Crystal, Space group, Functional, Result
Al4CuRh, No. 97, MACE-MPA-0 (machine-learned potential), unit-cell volume (12 atoms) 182.8 Å³
AlAuBa2, No. 38, r2SCAN, volume of the unit cell (Z = 2) 284.4 Å³
BN (boron nitride), No. 194, HSE06, volume of the conventional unit cell 43.48 Å³; number of atoms in the cell 4
InGaAl2P4, I-4, GFN1-xTB (tight binding), unit cell volume 362.5 Å³; number of formula units Z 2; volume per atom 22.66 Å³
InS (indium monosulfide), No. 166, r2SCAN, "volume of the unit cell (hexagonal axes, 12 atoms) 285.2 Å³; volume per atom 23.77 Å³"
CuH3K, No. 140, r2SCAN, conventional cell volume 232.0 Å³; number of atoms in the cell 20
SnO (tin monoxide), No. 225, r2SCAN+rVV10, volume of the unit cell (Z = 4) 129.5 Å³
Mg5N4Zn, No. 59, r2SCAN+rVV10, unit cell volume 241.4 Å³; number of atoms in the cell 20
Mg3SSe2, No. 71, r2SCAN, unit cell volume (Z = 2) 233.1 Å³
Al2GaInP2Sb2, No. 3, MS2, conventional cell volume 205.3 Å³; number of formula units Z 1
Li4Hf16Pd17Sn17, I-4, r2SCAN, unit cell volume 2176 Å³; number of formula units Z 2
BaCs4KNi6O12, No. 2, r2SCANh, unit-cell volume (48 atoms) 819.4 Å³; volume per atom 17.07 Å³